First-principles data

MgGa2SnN4 (space group P-421c), ion: Cu, by: interstitial, directions: 1; a search for hops corrected in HSE06 (with a learned potential, which alone relaxed some or all structures); migration barrier for interstitial Cu along the easiest path, by HSE06: 1.79 eV